With r2SCAN+U, we obtain for Mn₄O₉Sr₃ [P6̄m2, hexagonal] a net magnetic moment of 0.0 μB/atom. With r2SCAN, with polar phonons by Feynman's polaron, we obtain for Li8PbO6 [R-3] a mass of the electrons' large polaron of 1.245 mₑ. Calculations on PtTe [R3̄m, rhombohedral] with r²SCAN yield a density of 11.34 g/cm³, a cohesive energy of 4.36 eV/atom and a states at Fermi level of 0.448 per eV per atom. With HSE06, we obtain for C₂CaK₂O₆ [R3̄m, rhombohedral] a static dielectric constant of 7. With r2SCAN+rVV10, we obtain for LiO₃RbSn₂ [R3̄c, rhombohedral] a mean electron effective mass of 0.73 m_e. With r2SCAN+U, we obtain for F₄IrLi [P2₁2₁2, orthorhombic] a density of 6.84 g/cm³ and an energy above competing phases of 41 meV/atom. Calculations on Be₂N₂Zn [Amm2, orthorhombic] with HSE06 yield a calculated band gap of 3.3 eV. With PET-OMAD-S (machine-learned potential), we obtain for Nb2AlC MAX phase [P63/mmc] (+1.2% uniaxial strain along [0001]) an energy relative to the unstrained cell of 1.458 meV/atom and a uniaxial stress, positive in tension of 2.765 GPa.